Within optB88-vdW, B5H9 (I4mm) is found to have a cell volume V (Z = 2) of 243.8 Å³ and a volume per atom of 8.706 Å³.

Ti2FeRh5B2 (P4/mbm) was studied in DFT (r2SCAN), where its volume of the conventional unit cell equals 250.8 Å³, its number of atoms in the cell equals 20 and its volume per atom equals 12.54 Å³.